First-principles data

trigonal Al4P3As (space group P3m1) was studied in GGA-PBEsol, where its volume of the unit cell (8 atoms) equals 168.4 Å³ and its volume per atom equals 21.05 Å³.

monoclinic Sc5YN6 (space group P2/m) was studied in MACE-MPA-0 (machine-learned potential), where its conventional cell volume (Z = 1) equals 145.3 Å³.

Within HSE06 hybrid DFT, orthorhombic W2IrRh5 (space group Amm2) is found to have a cell volume V of 222.3 Å³, a number of atoms in the cell of 16 and a volume per atom of 13.89 Å³.

defect chalcopyrite zinc indium selenide was studied in GGA-PBE, where its unit cell volume equals 394.0 Å³, its number of formula units Z equals 2 and its volume per atom equals 28.14 Å³.

RbKLiBi (space group P21/m) was studied in GGA-PBEsol, where its volume of the conventional unit cell (8 atoms) equals 305.2 Å³.

Y2NiRh (space group Fm-3m) was studied in r2SCAN meta-GGA, where its unit cell volume (Z = 4) equals 313.6 Å³ and its volume per atom equals 19.60 Å³.

Within GGA-PBEsol, tetragonal Rb2RuO2Cl4 (space group I4/mmm) is found to have a volume of the unit cell (Z = 2) of 457.4 Å³ and a volume per atom of 25.41 Å³.

trigonal SiSn (space group P-3m1) was studied in PET-OMAD-S (machine-learned potential), where its unit cell volume (4 atoms) equals 105.8 Å³ and its volume per atom equals 26.46 Å³.

cubic Ca3HgN (space group Pm-3m) was studied in GGA-PBEsol, where its volume of the conventional unit cell equals 113.5 Å³ and its number of atoms in the cell equals 5.

tetragonal Al4P2AsSb (space group P-42m) was studied in PET-OMAD-S (machine-learned potential), where its unit-cell volume (8 atoms) equals 184.2 Å³.

Within r²SCAN+rVV10, tetragonal Rb2TlInSe4 (space group I-4) is found to have a cell volume V (Z = 2) of 536.6 Å³.

Ti2TaWN4 (space group I4/mmm) was studied in r2SCAN meta-GGA, where its volume of the conventional unit cell equals 159.1 Å³, its number of atoms in the cell equals 16 and its volume per atom equals 9.944 Å³.

Within GGA-PBE, trigonal BAl2As3 (space group P3m1) is found to have a unit cell volume (6 atoms) of 122.5 Å³.

zinc-blende beryllium oxide was studied in DFT-LDA, where its conventional cell volume equals 53.48 Å³, its number of formula units Z equals 4 and its volume per atom equals 6.685 Å³.

Within MACE-MPA-0 (machine-learned potential), CdSe (space group Pmmn) is found to have a cell volume V of 398.3 Å³ and a number of formula units Z of 6.

orthorhombic BaSn (space group Cmcm) was studied in r²SCAN+rVV10, where its cell volume V equals 313.3 Å³ and its number of formula units Z equals 4.